Calculated properties

Co2 Ge1 O4 (11-20) surface in R-3m, terminated by a half layer of CoO2 over CoGeO2 by r²SCAN+U => empty surface states below conduction bottom 0.11 eV, tensile surface stress averaged over directions -0.8 N/m